monoclinic Rb<sub>2</sub>Cu(CO<sub>3</sub>)<sub>2</sub> (C2/m, no. 12)
functional: r2SCAN meta-GGA
conventional cell volume: 337.5 Å³
number of atoms in the cell: 22
volume per atom: 15.34 Å³

triclinic Hg<sub>3</sub>(BF<sub>4</sub>)<sub>2</sub>F<sub>4</sub> (P-1, no. 2)
functional: HSE06+D3
conventional cell volume (17 atoms): 248.9 Å³